Calculated properties

When Rb4BaGe3O9 (space group C2) is calculated with r2SCAN meta-GGA, the formation energy is -2.08 eV/atom. When Y2CoNi4Si3 (space group P-4m2) is calculated with r2SCAN meta-GGA, the formation energy is -0.73 eV/atom. We ran r2SCAN meta-GGA on Y4Ir (space group I4/m) and found that its formation energy is -0.40 eV/atom. We ran r2SCAN+rVV10 on ScInSe2 (space group R3m) and found that its formation energy is -1.35 eV/atom. When MgCu2Ga2S5 (space group Cm) is calculated with HSE06 hybrid DFT, the formation energy is -0.88 eV/atom. When Hf4RhIn (space group P4/mmm) is calculated with DFT (PBEsol), the formation energy is -0.41 eV/atom. We ran PET-OMat-S (machine-learned potential) on Pd2Co3In3 (space group P-62m) and found that its formation energy is 0.04 eV/atom. We ran r2SCAN+U on Nd2ScCrO6 (space group P2_1/c) and found that its formation energy is -3.51 eV/atom. When HfMoCu (space group P4/nmm) is calculated with r2SCAN meta-GGA, the formation energy is -0.16 eV/atom. We ran r2SCAN meta-GGA on KPtUS3 (space group Cmcm) and found that its formation energy is -1.39 eV/atom. We ran rVV10 on α-P4S3 (space group Pnma) and found that its formation energy is -0.14 eV/atom. In experiments on it, the formation enthalpy is -53.5 kcal/mol (298 K). We ran r2SCAN meta-GGA on Mo2CuGa2Al3 (space group P-4m2) and found that its formation energy is -0.29 eV/atom. We ran r2SCAN meta-GGA on Ca9CdO10 (space group C2/m) and found that its formation energy is -3.03 eV/atom. We ran r2SCAN meta-GGA on Ni4Al (space group I4/m) and found that its formation energy is -0.29 eV/atom. When Cs3Li2CeBr8 (space group P-3m1) is calculated with r2SCAN+U, the formation energy is -1.99 eV/atom. When Nb2Cr4C3 (space group Pnma) (treated as non-magnetic) is calculated with r2SCAN meta-GGA, the formation energy is -0.15 eV/atom.